{"compound": "tetragonal Pd5Ni", "space_group": "#123", "method": "HISS", "remark": "doubtful", "volume of the unit cell (6 atoms) [Å³]": 87.41}